Calculations on C7H6N4Zn (space group C2/c) with r2SCAN+rVV10 yield a stiffness coefficient c11 of 53.7 GPa, a stiffness coefficient c12 of 24.3 GPa, a stiffness coefficient c13 of 20.0 GPa, a stiffness coefficient c22 of 21.9 GPa, a stiffness coefficient c23 of 11.5 GPa and a stiffness coefficient c33 of 21.2 GPa.